Calculated properties

Compound	Space group	Functional	Result	expt.
Fe3AuB2	P6/mmm	r²SCAN	largest atomic moment 2.04 μB; magnetisation 0.00 T; size of the spin polarisation at Fermi level 0.0 %; lead of parallel spins over the best other order -6 meV per magnetic atom	-
scheelite calcium tungstate	-	PET-OMAD-S (machine-learned potential)	elastic constant C44 28.54 GPa; Poisson's ratio (Hill average) 0.345; longitudinal speed of sound in a polycrystal 4.380 km/s; transverse speed of sound in a polycrystal 2.133 km/s; elastic Debye temperature 304.9 K	C44 = 34 GPa (single crystal, 293 K), Poisson's ratio = 0.293 (tetragonal, 295 K, Hill average of single-crystal elastic constants), longitudinal speed of sound = 4.616 km/s (tetragonal, 293 K, Hill average of single-crystal elastic constants), transverse speed of sound = 2.472 km/s (tetragonal, 293 K, Hill average of measured adiabatic single-crystal elastic constants), Debye temperature = 349.5 K (tetragonal, 293 K, from elastic constants, Hill average of single-crystal elastic constants)